{"formula": "tetragonal Zn2Sb", "sg": "No. 129", "xc": "MACE-MPA-0 (machine-learned potential)", "cell volume [Å³]": 128.8, "number of formula units Z": 2}
{"formula": "monoclinic CrPd3Au", "sg": "No. 15", "xc": "PET-OMat-S (machine-learned potential)", "remark": "not the ground state", "conventional cell volume [Å³]": 312.4, "number of formula units Z": 4}
{"formula": "SnO2", "sg": "P42/nmc", "xc": "DFT (PBE)", "unit cell volume (6 atoms) [Å³]": 71.40}
{"formula": "tetragonal CdZn2O3", "sg": "No. 119", "xc": "HSE06 hybrid DFT", "volume of the conventional unit cell (Z = 2) [Å³]": 159.0}
{"formula": "ZnBi2", "sg": "P6/mmm", "xc": "DFT (PBEsol)", "volume of the conventional unit cell (Z = 1) [Å³]": 82.52}
{"formula": "tetragonal ordered CdTe0.5S0.5", "sg": "No. 115", "xc": "r2SCAN meta-GGA", "cell volume V (4 atoms) [Å³]": 120.3}
{"formula": "Mn2IrCo2PdGa2", "sg": "Pmmm", "xc": "r2SCAN meta-GGA", "unit cell volume [Å³]": 105.1, "number of atoms in the cell": 8, "volume per atom [Å³]": 13.14}
{"formula": "orthorhombic Ag4Al3", "sg": "No. 69", "xc": "EAM (force field)", "unit cell volume [Å³]": 488.7, "number of atoms in the cell": 28, "volume per atom [Å³]": 17.45}
{"formula": "monoclinic HfPdS4", "sg": "No. 10", "xc": "rVV10", "unit-cell volume (Z = 1) [Å³]": 125.3, "volume per atom [Å³]": 20.88}
{"formula": "monoclinic Fe3Ni2", "sg": "No. 12", "xc": "r2SCAN meta-GGA", "unit cell volume [Å³]": 113.3, "number of formula units Z": 2}
{"formula": "tetragonal PtCoAl4", "sg": "No. 123", "xc": "DFT-LDA", "conventional cell volume (Z = 1) [Å³]": 93.84}
{"formula": "rhombohedral Zr3WSe8", "sg": "No. 166", "xc": "r2SCAN+rVV10", "conventional cell volume (hexagonal axes) [Å³]": 889.8, "number of formula units Z": 3}
{"formula": "MgBeS2", "sg": "Pna21", "xc": "r2SCANh", "unit-cell volume [Å³]": 290.1, "number of atoms in the cell": 16}
{"formula": "cubic Pd3Ge", "sg": "No. 221", "xc": "PET-OMat-S (machine-learned potential)", "unit-cell volume (Z = 1) [Å³]": 60.73, "volume per atom [Å³]": 15.18}
{"formula": "monoclinic Al31Bi2Sb15As16", "sg": "No. 5", "xc": "HSEsol", "unit cell volume (128 atoms) [Å³]": 3296, "volume per atom [Å³]": 25.75}
{"formula": "monoclinic Ba3Er2O6", "sg": "No. 12", "xc": "r2SCAN meta-GGA", "conventional cell volume [Å³]": 810.5, "number of formula units Z": 4}
{"formula": "cubic Y2GaAl", "sg": "No. 225", "xc": "r2SCAN meta-GGA", "unit cell volume [Å³]": 369.0, "number of formula units Z": 4, "volume per atom [Å³]": 23.06}
{"formula": "LiBSe2", "sg": "P-4m2", "xc": "r2SCAN+rVV10", "cell volume V (Z = 1) [Å³]": 69.92}
{"formula": "hexagonal PbSi4C7", "sg": "No. 174", "xc": "PBE+D3(BJ)", "unit cell volume [Å³]": 161.4, "number of atoms in the cell": 12}
{"formula": "cubic Zn4OS3", "sg": "No. 215", "xc": "DFT (PBEsol)", "volume of the unit cell (Z = 1) [Å³]": 137.3}
{"formula": "orthorhombic BaCaSnAsP", "sg": "No. 36", "xc": "HSE06 hybrid DFT", "cell volume V [Å³]": 590.5, "number of formula units Z": 4}
{"formula": "trigonal ZnIn6SiN8", "sg": "No. 156", "xc": "PBE+D3(BJ)", "cell volume V (16 atoms) [Å³]": 228.6, "volume per atom [Å³]": 14.28}
{"formula": "cubic NiMg", "sg": "No. 221", "xc": "EAM (force field)", "volume of the unit cell [Å³]": 33.45, "number of atoms in the cell": 2}
{"formula": "TaW3", "sg": "P4/mmm", "xc": "EAM (force field)", "volume of the conventional unit cell [Å³]": 65.09, "number of formula units Z": 1, "volume per atom [Å³]": 16.27}